Simulation summary

Formula; Symmetry; Case; Method; Result
MnAl2TiO6; R3; -; r²SCAN + spin-orbit coupling; "magnetocrystalline anisotropy constant -0.11 MJ/m³; MCA energy -0.065 meV per magnetic atom"
rhombohedral In2Zn2O5; R3m; -; r²SCAN; max. polar LO freq. 728 cm-1
tetragonal SnAg4Sr2Ge3; P-4m2; neutral germanium vacancy (5-fold site), 30-site supercell; r²SCAN; "average outward displacement of the defect's nearest neighbors -0.417 Å; maximum host-atom displacement Δr_max 2.536 Å"
monoclinic PuCu2Br8; C2/m; -; r²SCAN+rVV10; "convex hull distance ΔE_hull 94 meV per atom; crystal binding energy relative to isolated atoms 3.02 eV per atom; theoretical density 4.88 g cm⁻³; formation energy with SOC -0.861 eV per atom"